When Rb3NiSb4 (Cmcm) is calculated with PBE, the unit cell volume (Z = 4) is 1305 Å³.
When orthorhombic Al40Sc23PO96 (C222, no. 21) is calculated with r2SCAN, the unit cell volume (320 atoms) is 3181 Å³ and the volume per atom is 9.940 Å³.